Simulation summary

* monoclinic Ca4 Cr1 Fe3 O10 (space group P2<sub>1</sub>/c): r²SCAN+U shifted to the HSE06 gap refractive index at long wavelengths 2.02, electronic permittivity 4.09, refractive index at 589 nm 2.09, birefringence at long wavelengths 0.034, birefringence at 589 nm 0.034, Abbe number 18
* orthorhombic Li1 Pb1 S4 U1 (space group Imma): r²SCAN shifted to the HSE06 gap refractive index at long wavelengths 2.82, electronic permittivity 7.97, refractive index at 589 nm 3.21, birefringence at long wavelengths 0.257, birefringence at 589 nm 0.188, onset of direct absorption at 1 per μm 1.66 eV
* Rb3Na2NpO6 (space group C2/m): r²SCAN shifted to the HSE06 gap refractive index at long wavelengths 1.84, electronic permittivity 3.38, refractive index at 589 nm 1.89, birefringence at long wavelengths 0.011, birefringence at 589 nm 0.011, Abbe number 23
* monoclinic Br4 I1 Na1 Sn2 (space group C2/m): r²SCAN+rVV10 shifted to the HSE06 gap refractive index at long wavelengths 2.43, electronic permittivity 5.89, refractive index at 589 nm 2.64, birefringence at long wavelengths 0.282, birefringence at 589 nm 0.412, Abbe number 8.2